* trigonal Ta2NbWC2 (#156): rSCAN cell volume V (6 atoms) 81.10 Å³, volume per atom 13.52 Å³
* triclinic TaV3Cu2 (#1): PBEsol volume of the conventional unit cell 79.97 Å³, number of atoms in the cell 6
* KBiHf2O6 (R3): HSE06 volume of the unit cell (hexagonal axes) 418.6 Å³, number of atoms in the cell 30
* zinc-blende LuN: r2SCANh unit-cell volume (Z = 4) 134.9 Å³
* Ra(NO3)2 (Pa-3): r2SCAN+rVV10 unit cell volume (Z = 4) 566.3 Å³, volume per atom 15.73 Å³
* trigonal LaMnBiO6 (#149): PET-OMat-S (machine-learned potential) (remark: not the ground state) volume of the unit cell 129.1 Å³, number of formula units Z 1
* tetragonal LaCoIn5 (#123): HSE06 unit-cell volume 162.8 Å³, number of atoms in the cell 7
* MoSi2-type Au2Al: optB88-vdW volume of the conventional unit cell (Z = 2) 101.4 Å³
* tetragonal Ti2NbCN2 (#107): PET-OMat-S (machine-learned potential) unit-cell volume 124.3 Å³, number of formula units Z 2
* triclinic Cs3CoFe3O8 (#1): r2SCAN+U cell volume V (Z = 1) 287.6 Å³
* Cu2CdPbS2Se2 (C2): r²SCAN conventional cell volume (16 atoms) 379.0 Å³
* cubic AuSn2 (#225): PBE conventional cell volume (Z = 4) 319.2 Å³
* tetragonal YGaO2Se (#99): PBEsol unit cell volume (5 atoms) 80.76 Å³
* monoclinic Cs2SrZn2Se4 (#12): r²SCAN unit cell volume (Z = 2) 566.1 Å³
* Sr2SiCO6 (R32): PET-OMat-S (machine-learned potential) volume of the conventional unit cell (hexagonal axes) 474.8 Å³, number of formula units Z 3
* cubic HgCoF6 (#225): HSE06 unit-cell volume (Z = 4) 558.7 Å³
* fcc La: MACE-MPA-0 (machine-learned potential) unit cell volume (4 atoms) 147.2 Å³
* Li6CuFe2O10 (P-1): r2SCAN+U unit-cell volume 215.8 Å³, number of formula units Z 1
* Ir6Zn3AlGa2 (Cmmm): PBEsol conventional cell volume (24 atoms) 322.9 Å³
* orthorhombic Mn3B4 (#71): HSE06+D3 conventional cell volume (Z = 2) 113.7 Å³, volume per atom 8.120 Å³
* orthorhombic Mg2RhTe (#63): r²SCAN unit cell volume 342.1 Å³, number of formula units Z 4
* monoclinic Li12AgTi5Si6O29 (#8): r²SCAN cell volume V 1102 Å³, number of formula units Z 2
* argutite (GeO2): MACE-MPA-0 (machine-learned potential) unit cell volume (Z = 2) 58.37 Å³
* hexagonal Ge2Sb2Te5: rev-vdW-DF2 cell volume V (Z = 1) 271.3 Å³
* orthorhombic ScCoB2 (#62): r²SCAN cell volume V 160.3 Å³, number of formula units Z 4
* Cd2Bi2O4BrCl (Pm): PBE+D3(BJ) volume of the unit cell 197.0 Å³, number of atoms in the cell 10, volume per atom 19.70 Å³
* Cu2ZnZrSSe3 (P1): PBEsol cell volume V (Z = 1) 173.5 Å³
* tetragonal PdCuAsO (#129): r²SCAN unit cell volume 132.9 Å³, number of atoms in the cell 8
* trigonal Pt3NiAl5 (#156): PET-OMat-S (machine-learned potential) cell volume V 153.8 Å³, number of formula units Z 1, volume per atom 17.09 Å³
* trigonal Cs2BaTe2 (#164): r2SCAN+rVV10 conventional cell volume (Z = 1) 246.0 Å³, volume per atom 49.20 Å³
* tetragonal Cu3CdSn2O6 (#99): r2SCAN+rVV10 unit cell volume (12 atoms) 152.3 Å³, volume per atom 12.69 Å³
* tetragonal BaRuRhP2 (#119): r2SCAN+SOC cell volume V 199.4 Å³, number of atoms in the cell 10, volume per atom 19.94 Å³